Computed values

r²SCAN+rVV10 predicts that K<sub>3</sub>CrS<sub>3</sub> (space group C2/m, #12) has a paramagnetic Curie temperature θ<sub>p</sub> of 234 K.
r²SCAN+rVV10 gives AgSeS<sub>2</sub>O<sub>8</sub> (space group C2/m, #12) a paramagnetic Curie temperature θ<sub>p</sub> of -33 K.
DFT (r2SCAN) gives ordered V<sub>2</sub>Ga<sub>0.5</sub>Al<sub>0.5</sub> (space group Cmmm, #65) (remark: The state that began with all its spins parallel has lost its moments, and lies 9.7 meV per spin above this order in r2SCAN, which is far less than parallel spins do in the model. So its spins don't follow the model, and none of these values can be relied on) a paramagnetic Curie temperature θ<sub>p</sub> of -421 K.
r²SCAN+U predicts that Sc<sub>2</sub>GaVO<sub>6</sub> (space group R3, #146) has a paramagnetic Curie temperature θ<sub>p</sub> of -11 K.
r²SCAN+U+rVV10 gives K<sub>3</sub>Na<sub>3</sub>CoBr<sub>8</sub> (space group R-3m, #166) a paramagnetic Curie temperature θ<sub>p</sub> of -2.9 K.
r²SCAN+U+rVV10 gives FeTe2O5Cl (space group P21/c) a paramagnetic Curie temperature θ<sub>p</sub> of -79 K.
r²SCAN+U gives Sr<sub>2</sub>CoPdO<sub>6</sub> (space group P-1, #2) a paramagnetic Curie temperature θ<sub>p</sub> of -75 K.
DFT (r2SCAN) predicts that V<sub>4</sub>O<sub>5</sub>(AsO<sub>4</sub>)<sub>2</sub> (space group P1, #1) has a paramagnetic Curie temperature θ<sub>p</sub> of 198 K.
r²SCAN+U+rVV10 predicts that CsNiI<sub>3</sub> (space group P6<sub>3</sub>/mmc, #194) has a paramagnetic Curie temperature θ<sub>p</sub> of -63 K. In experiments on CsNiI3 (P63/mmc), the Curie-Weiss temperature is -250 K (Curie-Weiss fit above 190 K, magnetic susceptibility).
r²SCAN+U predicts that MoP3O9 (space group Cc) has a paramagnetic Curie temperature θ<sub>p</sub> of -0.40 K.
r²SCAN+rVV10 gives C10H16MnO9S (space group P21) a paramagnetic Curie temperature θ<sub>p</sub> of -1.4 K.
DFT (r2SCAN) gives TlGd(CO<sub>3</sub>)<sub>2</sub> (space group C2/c, #15) a paramagnetic Curie temperature θ<sub>p</sub> of -0.53 K.